Computed values

crystal & symmetry & method & result \\
\hline
monoclinic Sc$_{2}$Br$_{2}$Cl & No. 12 & r²SCAN+rVV10 & m*$_{h}$ (18° off [101]) 5.2 mₑ; m*$_{h}$,b 5.5 mₑ; m*$_{h}$ (8° off [10$\bar{1}$]) 7.0 mₑ \\
orthorhombic ErBiGeO$_{5}$ & No. 61 & r2SCAN & m*$_{h}$,b 3.7 mₑ; m$_{h}$* (∥ c) 5.0 mₑ; a-axis hole mass m$_{h}$,a 5.3 mₑ \\
trigonal LiAgPuBr$_{6}$ & No. 163 & r²SCAN+rVV10 & hole effective mass in the ab plane 3.4 mₑ; m$_{h}$* (∥ c) 3.7 mₑ \\
PbTa3(PO4)6 & R3 & r2SCAN & hole effective mass in the ab plane 13 mₑ; m$_{h}$* (∥ c) 9.8 mₑ \\
orthorhombic InGa$_{4}$Te$_{7}$ & No. 31 & r²SCAN+rVV10 & a-axis hole mass m$_{h}$,a 1.6 mₑ; m*$_{h}$,b 2.5 mₑ; m$_{h}$* (∥ c) 2.8 mₑ \\
monoclinic RbY(NH$_{2}$)$_{4}$ & No. 15 & r2SCAN & hole eff. mass (13° from ab-plane normal) 3.8 mₑ; m$_{h}$ at 13° to [100] 8.2 mₑ; m*$_{h}$,b 11 mₑ \\
LaCuTe2 & P-421m & r²SCAN+rVV10 & hole effective mass in the ab plane 1.3 mₑ; m$_{h}$* (∥ c) 0.70 mₑ \\
orthorhombic KAg$_{2}$NbSe$_{4}$ & No. 40 & r²SCAN+rVV10 & a-axis hole mass m$_{h}$,a 0.73 mₑ; m$_{h}$* (∥ c) 2.5 mₑ; m*$_{h}$,b 2.6 mₑ \\